First-principles data

r2SCAN meta-GGA gives LaCu2Si2 (I4/mmm) a wavelength (dip in reflectance) of 570 nm and a reflectance (dip in reflectance) of 45 %.
r2SCAN meta-GGA predicts that CaLaNiAu (Amm2) has a wavelength (dip in reflectance) of 460 nm and a reflectance (dip in reflectance) of 51 %.
r2SCAN meta-GGA gives Ca4In3Ga (P4/mmm) a wavelength (dip in reflectance) of 500 nm and a reflectance (dip in reflectance) of 47 %.
r2SCAN meta-GGA predicts that VMo (Cmmm) has a wavelength (dip in reflectance) of 420 nm and a reflectance (dip in reflectance) of 53 %.
r2SCAN meta-GGA predicts that Ca3Ir4Ga4 (I-43m) has a wavelength (dip in reflectance) of 410 nm and a reflectance (dip in reflectance) of 25 %.
r2SCAN meta-GGA gives HfIr2Au (P4/mmm) a wavelength (dip in reflectance) of 660 nm and a reflectance (dip in reflectance) of 50 %.
r2SCAN meta-GGA predicts that YMg11Au (C2/m) has a wavelength (dip in reflectance) of 600 nm and a reflectance (dip in reflectance) of 73 %.
r2SCAN meta-GGA predicts that Zr2RuRh (P4/mmm) has a wavelength (dip in reflectance) of 470 nm and a reflectance (dip in reflectance) of 43 %.
r2SCAN meta-GGA predicts that Ti5Zn4Ga (P4/mmm) has a wavelength (dip in reflectance) of 470 nm and a reflectance (dip in reflectance) of 48 %.
r2SCAN meta-GGA predicts that Ba2AgGa3 (Fmmm) has a wavelength (dip in reflectance) of 500 nm and a reflectance (dip in reflectance) of 31 %.
r2SCAN meta-GGA predicts that SrPtAl (P4/nmm) has a wavelength (dip in reflectance) of 390 nm and a reflectance (dip in reflectance) of 30 %.
r2SCAN meta-GGA predicts that L12 VPd3 has a wavelength (dip in reflectance) of 440 nm and a reflectance (dip in reflectance) of 55 %.
r2SCAN meta-GGA gives Ru3Rh (Pmmn) a wavelength (dip in reflectance) of 720 nm and a reflectance (dip in reflectance) of 69 %.
r2SCAN+rVV10 gives LaAgSb2 (P4/nmm) a wavelength (dip in reflectance) of 570 nm and a reflectance (dip in reflectance) of 43 %.
r2SCAN meta-GGA gives Sr2PdAuN (P4/mmm) a wavelength (dip in reflectance) of 510 nm and a reflectance (dip in reflectance) of 34 %.
r2SCAN+rVV10 gives Ni3Te2 (C2/m) a wavelength (dip in reflectance) of 480 nm and a reflectance (dip in reflectance) of 35 %.
r2SCAN meta-GGA predicts that Ti2Ni3Zn2 (R-3m) has a wavelength (dip in reflectance) of 440 nm and a reflectance (dip in reflectance) of 47 %.
r2SCAN meta-GGA predicts that Sr2Ca6Ru (Fm-3m) has a wavelength (dip in reflectance) of 480 nm and a reflectance (dip in reflectance) of 56 %.
r2SCAN meta-GGA predicts that Li3Sc3SnGe2 (P-62m) has a wavelength (dip in reflectance) of 410 nm and a reflectance (dip in reflectance) of 46 %.
r2SCAN meta-GGA predicts that LaCo2BP (I4mm) has a wavelength (dip in reflectance) of 450 nm and a reflectance (dip in reflectance) of 38 %.
r2SCAN meta-GGA predicts that Ba4Ir3O10 (P21/c) has a wavelength (dip in reflectance) of 660 nm and a reflectance (dip in reflectance) of 7 %.
r2SCAN meta-GGA gives BaTaO3 (Pm-3m) a wavelength (dip in reflectance) of 440 nm and a reflectance (dip in reflectance) of 1 %.
r2SCAN meta-GGA gives SrPd2Sb (R-3m) a wavelength (dip in reflectance) of 440 nm and a reflectance (dip in reflectance) of 25 %.
r2SCAN meta-GGA gives ScMgZrAg (P4mm) a wavelength (dip in reflectance) of 510 nm and a reflectance (dip in reflectance) of 59 %.